Calculated properties

At the DFT (r2SCAN) level, KAgO2 (Cmcm) shows an electron density-of-states effective mass of 2.81 m₀, an electron effective mass in the lightest direction of 0.68 m₀, a maximum directional electron effective mass of 5.08 m₀, a vertical energy gap from the conduction band edge to the next band up of 0.04 eV, a density of states effective mass of holes mdh of 4.42 m₀ and a hole effective mass in the lightest direction of 1.39 m₀.